{"compound": "Ti2VO6", "space_group": "No. 58", "system": "T = 300 K", "method": "r2SCAN+U", "cubic forces at classical thermal displacements percent of harmonic": 14, "four phonon percent of heat carrying phonons scattering": 8, "tunnelling percent of conductivity": 16}